According to r2SCAN, Hf2Fe2Al (Cmmm) has a saturation magnetic polarisation J_s of 0.46 T and a Fermi-level spin polarization of -21 %.
According to r2SCAN, ZrTiZn4 (F-43m) has a saturation magnetic polarisation J_s of 0.31 T and a Fermi-level spin polarization of 21 %.
At the r2SCAN+U level, Cs2Co3ScF12 (P-1) shows a saturation magnetic polarisation J_s of 0.16 T.
At the r2SCAN level, AgAl3(BO3)4 (R32) shows a saturation magnetic polarisation J_s of 0.13 T and a Fermi-level spin polarization of -98 %.
According to r2SCAN+U, Co3OF5 (P-1) has a saturation magnetic polarisation J_s of 0.11 T.
At the r2SCAN level, Y5Ga2 (C2/c) shows a saturation magnetic polarisation J_s of 0.17 T and a Fermi-level spin polarization of 67 %.
According to r2SCAN, NiRh2B (Pnma) has a saturation magnetic polarisation J_s of 0.47 T and a Fermi-level spin polarization of -56 %.
According to r2SCAN+U, Cs3SrPu2Br9 (P-3m1) has a saturation magnetic polarisation J_s of 0.22 T.
At the r2SCAN level, Ag3Mn3VS8 (R-3m) shows a saturation magnetic polarisation J_s of 0.55 T and a Fermi-level spin polarization of 100 %.
At the r2SCAN+rVV10 level, Ba2CrSe3 (Pnma) shows a saturation magnetic polarisation J_s of 0.26 T and a Fermi-level spin polarization of 100 %.
At the r2SCAN+rVV10 level, KPbPu2Cl8 (Pmmm) shows a saturation magnetic polarisation J_s of 0.39 T and a Fermi-level spin polarization of 100 %.
At the r2SCAN+U level, Ba2Mn2TiSi2O9(PO4) (P-1) shows a saturation magnetic polarisation J_s of 0.38 T.
According to r2SCAN, Na2Cr2TaSe6 (C2/m) has a saturation magnetic polarisation J_s of 0.32 T.
At the r2SCAN level, Ca4IrBi (C2/c) shows a saturation magnetic polarisation J_s of 0.013 T.
According to r2SCAN, Fe4Pd5Cu (P4/mmm) has a saturation magnetic polarisation J_s of 1.22 T and a Fermi-level spin polarization of -61 %.
At the r2SCAN level, CuMnNp2O8 (Cmmm) shows a saturation magnetic polarisation J_s of 0.48 T and a Fermi-level spin polarization of 100 %.